Computed values

CaZrSi2O7 in C2, Si vacancy
functional: r²SCAN with HSE06 band edges
unpaired electron number in the q = -4 state: 0.00

NaY(PO4)F in #12, N_O defect, 8j site at (0.19, 0.32, 0.65)
functional: r²SCAN with HSE06 band edges
unpaired electron number in the q = +2 state: 1
unpaired electron number in the q = +1 state: 0.00
unpaired electron number in the q = 0 state: 1
unpaired electron number in the q = -1 state: 0.00

RbLaW2O8 in C2/m, Nb on W's site, site 4h at 0 0.34 0.5
functional: r²SCAN with HSE06 band edges
unpaired electron number in the q = +2 state: 1
unpaired electron number in the q = +1 state: 0.00
unpaired electron number in the q = 0 state: 1
unpaired electron number in the q = -1 state: 0.00

CuMg2AlSe4 in #121, F_Se defect
functional: r²SCAN with HSE06 band edges
unpaired electron number in the q = +1 state: 0.00
unpaired electron number in the q = 0 state: 1
unpaired electron number in the q = -1 state: 0.00

BaTiO3 (barium titanate) in #38, Nb_Ti defect
functional: r²SCAN with HSE06 band edges
remark: further charges may be stable; By its imaginary polar vibration the perfect crystal would distort at 0 K, and these numbers are for the undistorted form
unpaired electron number in the q = +1 state: 0.00
unpaired electron number in the q = 0 state: 1

wurtz-stannite AgCd2GaS4, Li_Cd defect
functional: r²SCAN with HSE06 band edges
unpaired electron number in the q = 0 state: 1
unpaired electron number in the q = -1 state: 0.00

K2HfH6 in #189, Hf_K defect
functional: r²SCAN with HSE06 band edges
unpaired electron number in the q = +3 state: 0.00
unpaired electron number in the q = +2 state: 1
unpaired electron number in the q = +1 state: 2
unpaired electron number in the q = -1 state: 2

chalcopyrite AgAlS2 in I-42d, Cl on S's site
functional: r²SCAN with HSE06 band edges
unpaired electron number in the q = +1 state: 0.00
unpaired electron number in the q = 0 state: 1
unpaired electron number in the q = -1 state: 0.00

CuAlGeS4 in #82, Sb_Ge defect
functional: r²SCAN with HSE06 band edges
unpaired electron number in the q = +1 state: 0.00
unpaired electron number in the q = 0 state: 1
unpaired electron number in the q = -1 state: 0.00

HgCd3Cl8 in #166, Cl_i defect
functional: r²SCAN+rVV10 with HSE06 band edges
unpaired electron number in the q = +1 state: 0.00
unpaired electron number in the q = 0 state: 1
unpaired electron number in the q = -1 state: 0.00

BaPdTeO6 in #149, F_O defect
functional: r²SCAN with HSE06 band edges
unpaired electron number in the q = +1 state: 0.00
unpaired electron number in the q = 0 state: 1
unpaired electron number in the q = -1 state: 0.00

ScInO3 in R-3, Mg on In's site
functional: r²SCAN with HSE06 band edges
remark: further charges may be stable
unpaired electron number in the q = 0 state: 1
unpaired electron number in the q = -1 state: 0.00

α-silicon nitride, As_i defect
functional: r²SCAN with HSE06 band edges
remark: further charges may be stable
unpaired electron number in the q = +3 state: 0.00
unpaired electron number in the q = +2 state: 1
unpaired electron number in the q = +1 state: 0.00
unpaired electron number in the q = 0 state: 1
unpaired electron number in the q = -1 state: 0.00
unpaired electron number in the q = -2 state: 1

RuAsTe in #14, F_Te defect
functional: r²SCAN with HSE06 band edges
remark: further charges may be stable
unpaired electron number in the q = +1 state: 0.00
unpaired electron number in the q = 0 state: 1
unpaired electron number in the q = -1 state: 0.00

YBiSe3 in #11, Se_Bi defect
functional: r²SCAN+rVV10 with HSE06 band edges
unpaired electron number in the q = +1 state: 0.00
unpaired electron number in the q = 0 state: 1
unpaired electron number in the q = -1 state: 0.00
unpaired electron number in the q = -3 state: 0.00

Ag2AlBSe4 in #82, V_Se defect
functional: r²SCAN with HSE06 band edges
unpaired electron number in the q = +2 state: 0.00
unpaired electron number in the q = 0 state: 0.00
unpaired electron number in the q = -1 state: 1
unpaired electron number in the q = -2 state: 0.00